## Hf₅N₆Y (C2/m)
GGA-PBEsol results
unit cell volume: 282.7 Å³
number of atoms in the cell: 24
volume per atom: 11.78 Å³

## NbIr3 (Pm-3m)
GGA-PBEsol results
unit-cell volume (4 atoms): 58.34 Å³

## COW₂ (P6̄m2)
SevenNet-0 (machine-learned potential) results
unit cell volume (4 atoms): 45.70 Å³
volume per atom: 11.43 Å³

## Ba2Pd12As7 (P-3)
r²SCAN results
cell volume: 378.4 Å³
number of formula units Z: 1

## AlCu₃ (P3̄m1)
GGA-PBE results
volume of the unit cell (4 atoms): 51.36 Å³

## TiMnRhGe (F-43m)
r²SCAN results
cell volume (Z = 4): 209.8 Å³

## I₂Pb₂S₂Sn (C2/m)
PET-MAD-S 1.6 (machine-learned potential) results
volume of the conventional unit cell (Z = 2): 487.1 Å³

## SeSr₄Te₃ (Pm3̄m)
GGA-PBE results
conventional cell volume: 291.5 Å³
number of formula units Z: 1

## Ge₇Si (P4̄3m)
GFN1-xTB (tight binding) results
cell volume V: 192.2 Å³
number of formula units Z: 1

## Ni₃Sb₂Sn₂ (Cm)
PET-OMat-S (machine-learned potential) results
unit cell volume (14 atoms): 258.5 Å³
volume per atom: 18.47 Å³

## Al₃Ga₂P₅ (Cm)
GFN1-xTB (tight binding) results
cell volume: 436.1 Å³
number of atoms in the cell: 20

## Ca₂NbO₆Sc (Pmm2)
SevenNet-0 (machine-learned potential) results
cell volume V (Z = 1): 140.3 Å³
volume per atom: 14.03 Å³

## Ba₂BiInSe₅ (Cmc2₁)
revPBE results
cell volume: 1175 Å³
number of atoms in the cell: 36

## Br₄HgRbTl (P2₁/m)
r2SCAN+rVV10 results
volume of the unit cell: 486.8 Å³
number of atoms in the cell: 14

## Ge₄Si₃Zr (Cm)
r²SCAN results
conventional cell volume (Z = 2): 299.5 Å³
volume per atom: 18.72 Å³

## CH₃EuO₇S (P4₃)
r2SCAN+rVV10 results
conventional cell volume (52 atoms): 547.0 Å³
volume per atom: 10.52 Å³

## Bi₂GeTe₄ (R3̄m)
DFT-LDA results
unit cell volume (hexagonal axes, 21 atoms): 651.1 Å³

## Ca₃Sb (C2/m)
r²SCAN results
volume of the unit cell: 3319 Å³
number of atoms in the cell: 96
volume per atom: 34.57 Å³

## O₃RhSr₂ (Immm)
r²SCAN results
volume of the unit cell (12 atoms): 179.9 Å³

## CN₄Nb₃Ta₂ (P3m1)
DFT-LDA results
cell volume V (Z = 1): 106.1 Å³

## RbLuO2 (P63/mmc)
r2SCANh results
unit cell volume (Z = 2): 129.3 Å³

## Bi12IrTa2ReO28 (P1)
HSE results
unit cell volume (44 atoms): 656.9 Å³

## HfSe₂SnTe₂ (P3m1)
r2SCAN+rVV10 results
unit cell volume (6 atoms): 173.3 Å³
volume per atom: 28.88 Å³

## BCCoZr (P4/nmm)
SevenNet-0 (machine-learned potential) results
unit cell volume: 86.54 Å³
number of atoms in the cell: 8
volume per atom: 10.82 Å³

## F₂LuSe₂Y (Immm)
r²SCAN results
unit-cell volume: 590.2 Å³
number of atoms in the cell: 24

## Ba₃HfO₉Sn₂ (P3̄m1)
SevenNet-l3i5 (machine-learned potential) results
cell volume: 220.8 Å³
number of atoms in the cell: 15

## CoCu (P6̄m2)
RPBE results
volume of the unit cell: 23.75 Å³
number of atoms in the cell: 2

## Ti4BeN2 (Cmcm)
r²SCAN results
conventional cell volume (Z = 4): 324.2 Å³

## A15 PdV₃ (Pm3̄n)
r2SCAN+D3(BJ)+SOC results
conventional cell volume: 107.3 Å³
number of formula units Z: 2
volume per atom: 13.42 Å³

## AlO₄VZn (Imma)
GGA-PBEsol results
unit cell volume (Z = 4): 277.7 Å³
volume per atom: 9.916 Å³

## Cu₃Ni₃Sn₂ (P6̄m2)
GGA-PBEsol results
volume of the unit cell (8 atoms): 104.5 Å³
volume per atom: 13.06 Å³

## Al₂P₄SnZn (I4̄2m)
HSE results
volume of the unit cell: 345.4 Å³
number of atoms in the cell: 16
volume per atom: 21.59 Å³